DFT results

crystal & symmetry & method & interlayer spacing in the crystal [Å] & shortest interatomic distance between layers [Å] \\
\hline
nickel palladium telluride NiPdTe$_4$ & P2/m & r2SCAN+rVV10 & 5.21 & 3.38 \\